According to SevenNet-l3i5 (machine-learned potential), Co₂Ni₃Si₁₀ [Immm, no. 71] has a cell volume V of 390.8 Å³ and a number of formula units Z of 2.

According to MACE-MPA-0 (machine-learned potential), GaScO3 [R3] has a conventional cell volume (hexagonal axes, 30 atoms) of 343.1 Å³ and a volume per atom of 11.44 Å³.

At the revTPSS level, magnesium chromite [Cmcm, no. 63] shows a conventional cell volume (Z = 4) of 261.5 Å³.

According to r²SCANh, C15 Laves phase CeIr₂ has a unit cell volume of 445.0 Å³, a number of atoms in the cell of 24 and a volume per atom of 18.54 Å³.

At the DFT-r2SCAN level, PdP2O6 [Pmna] shows a cell volume (18 atoms) of 244.6 Å³.

According to rVV10, ZrSnSe₄ [P1̄, no. 2] has a conventional cell volume (Z = 1) of 160.6 Å³ and a volume per atom of 26.77 Å³.

According to SevenNet-l3i5 (machine-learned potential), Sr₂InNbO₆ [P4/mmm, no. 123] has a volume of the conventional unit cell of 142.7 Å³, a number of formula units Z of 1 and a volume per atom of 14.27 Å³.

At the DFT-PBE level, SrFeZrTiO6 [F-43m] shows a volume of the conventional unit cell (40 atoms) of 516.8 Å³ and a volume per atom of 12.92 Å³.

According to r²SCAN+rVV10, Cd₃TeSeS [P3m1, no. 156] has a unit cell volume (Z = 1) of 175.0 Å³.

According to DFT-PBE, In2GaP2As [Cm] has a unit cell volume of 611.3 Å³ and a number of formula units Z of 4.

According to DFT-r2SCAN, SnBiSbSe4 [R3m] has a unit-cell volume (hexagonal axes) of 574.2 Å³, a number of atoms in the cell of 21 and a volume per atom of 27.34 Å³.

At the DFT-PBEsol level, AlY2Sc [P4/mmm] shows a unit cell volume of 101.4 Å³ and a number of atoms in the cell of 4.

At the DFT-r2SCAN level, CaPdAuP2 [I-4m2] shows a unit cell volume of 177.4 Å³ and a number of formula units Z of 2.

According to PET-OMAD-S (machine-learned potential), Mg₃Ag₂P₂S [P4/mmm, no. 123] has a unit cell volume (Z = 1) of 140.6 Å³.

According to PET-OMat-S (machine-learned potential), In₂BNAs₂ [Cm, no. 8] has a volume of the unit cell (Z = 2) of 229.4 Å³ and a volume per atom of 19.12 Å³.

At the DFT-PBEsol level, BaIr₂Sb₂ [I4/mmm, no. 139] shows a unit cell volume of 241.2 Å³ and a number of atoms in the cell of 10.

According to DFT-r2SCAN, PbSc₂RuO₆ [R3, no. 146] has a unit cell volume (hexagonal axes) of 380.3 Å³, a number of formula units Z of 3 and a volume per atom of 12.68 Å³.

At the MACE-MPA-0 (machine-learned potential) level, La2Pd4P3 [I-4m2] shows a volume of the conventional unit cell (18 atoms) of 343.8 Å³.

At the DFT-r2SCAN level, Tl2Ga2Se3S [Fmm2] shows a unit cell volume of 834.2 Å³ and a number of formula units Z of 4.

According to PET-OMat-S (machine-learned potential), Fe₆CrMo₂Mn₃ [Immm, no. 71] has a volume of the unit cell (Z = 2) of 289.0 Å³.

At the rev-vdW-DF2 level, Ge₂Ni₂O₅ [P3̄m1, no. 164] shows a cell volume of 108.0 Å³ and a number of atoms in the cell of 9.

At the DFT-PBEsol level, MgAuP [P4/nmm, no. 129] shows a cell volume V of 105.5 Å³ and a number of formula units Z of 2.

At the PET-OMAD-S (machine-learned potential) level, Pb₂Sn₂AsSb₃ [C2/m, no. 12] shows a conventional cell volume of 449.2 Å³ and a number of formula units Z of 2.

At the r²SCANh level, CsNbS₅ [P2₁/c, no. 14] shows a conventional cell volume (Z = 8) of 1511 Å³ and a volume per atom of 26.98 Å³.